First-principles data

- TiTaB4 (titanium tantalum boride) (Cmcm, no. 63): r2SCAN meta-GGA cell volume 211.4 Å³, number of formula units Z 4